First-principles data

| Formula | Symmetry | Case | Method | Result | observed |
|---|---|---|---|---|---|
| NaPdTiCl<sub>7</sub> | P-1, triclinic | without spin polarization | r2SCAN+U | ΔE<sub>f</sub> -1.43 eV/atom | - |
| Tl<sub>2</sub>SiTeO<sub>6</sub> | R3, rhombohedral | - | r2SCAN+rVV10 | mass per unit volume 6.93 g/cm^3; cohesive energy E<sub>c</sub> 4.54 eV/atom | - |
| KB<sub>3</sub>O<sub>5</sub> | P2<sub>1</sub>/c, monoclinic | - | r2SCAN+rVV10 | modulus of rigidity 34.5 GPa; Young's modulus E 81.7 GPa | - |
| Rh<sub>2</sub>PbBi | P-6m2, hexagonal | - | DFT-r2SCAN | mass per unit volume 12.42 g/cm^3; cohesive energy E<sub>c</sub> 4.17 eV/atom; DOS(E<sub>F</sub>) 0.46 per eV per atom | - |
| Mg<sub>2</sub>Sn(CN<sub>2</sub>)N<sub>2</sub> | P-3m1, trigonal | - | DFT-r2SCAN | hole effective mass in the heaviest direction 3.80 m_e; VB1–VB2 splitting at the VBM 0.39 eV; minimum same-k energy spacing from the lowest conduction band to the next near the conduction band minimum 1.41 eV; minimum energy spacing between the highest and second-highest valence bands near the band edge 0.00 eV | - |
| B2 TiOs | Pm-3m, cubic | keeping the TiMo lattice | DFT-r2SCAN | λ<sub>ep</sub> 0.080; average distance an electron travels between collisions at 300 K 53.11 nm | - |
| monoclinic GeP | C2/m | - | DFT-r2SCAN | mass per unit volume 3.78 g/cm^3; formation energy with respect to competing phases -13 meV per atom; cohesive energy E<sub>c</sub> 3.66 eV/atom | GeP (tetragonal high-pressure phase (distorted NaCl), quenched, I4mm): density = 4.9 g/cm³ (X-ray density) |
| Li<sub>2</sub>PtGe<sub>2</sub>Si | Cmcm, orthorhombic | - | DFT-r2SCAN | mass per unit volume 6.73 g/cm^3; formation energy with respect to competing phases 79 meV per atom; cohesive energy E<sub>c</sub> 3.97 eV/atom; DOS(E<sub>F</sub>) 0.11 per eV per atom | - |
| antiperovskite Sr<sub>3</sub>SbN | Pm-3m, cubic | - | DFT-HSE06 | ΔE<sub>f</sub> -0.99 eV/atom | - |
| Na<sub>6</sub>HgO<sub>3</sub> | R-3m, rhombohedral | - | DFT-r2SCAN | ΔE<sub>f</sub> -1.19 eV/atom | - |
| InNbO<sub>3</sub> | R-3, rhombohedral | - | vdW-DF-cx | mass per unit volume 5.02 g/cm^3 | - |
| Tl<sub>2</sub>Zn<sub>3</sub>Se<sub>4</sub> | Ibam, orthorhombic | - | DFT-HSE06 | computed smallest direct gap 2.02 eV | - |
| Pd<sub>5</sub>ZnSe | P4/mmm, tetragonal | - | r2SCAN+rVV10 | mass per unit volume 10.40 g/cm^3; formation energy with respect to competing phases -13 meV per atom; cohesive energy E<sub>c</sub> 4.14 eV/atom; DOS(E<sub>F</sub>) 0.24 per eV per atom | - |
| Hf<sub>2</sub>MoB<sub>2</sub> | Cmmm, orthorhombic | - | PBEsol with the coupling to phonons | electronic specific heat coefficient γ 10.88 mJ/(mol K²) | - |
| RbI<sub>2</sub>O<sub>5</sub>F | Pc, monoclinic | - | DD-r2SCANH with spin-orbit coupling | computed band gap E<sub>g</sub> 5.72 eV | - |
| TlReO<sub>4</sub> | I4<sub>1</sub>/a, tetragonal | - | HSE06+D3 | computed band gap E<sub>g</sub> 4.54 eV | - |